{"formula": "Rb3(B12H12)Br", "sg": "R-3m", "xc": "r²SCAN with spin–orbit coupling", "valence-band spin-splitting energy [meV]": 0.00, "VB spin-splitting coefficient α [eV Å]": 0.00, "magnitude of the conduction-band spin splitting [meV]": 0.00, "CB spin-splitting coefficient α [eV Å]": 0.00}
{"formula": "K₃Ge(OH)S₃·H₂O", "sg": "P1̄", "case": "S antisite on the Ge site (S_Ge)", "xc": "r²SCAN with HSE06 band edges", "remark": "further charges may be stable", "ZPL position for electron capture by a center of charge +2 [eV]": 2.47, "lattice relaxation energy for electron capture by the +2 charge state [eV]": 1.31, "⟨ħω⟩ (e⁻ capture, initial q = +2) [meV]": 52, "lower bound on the Huang–Rhys factor S for electron capture in charge state +2": 25.2, "classical barrier for electron capture by multiphonon emission at a center of charge +2 [eV]": 0.26, "peak emission energy Eem for electron capture at charge +2 (if radiative) [eV]": 1.16}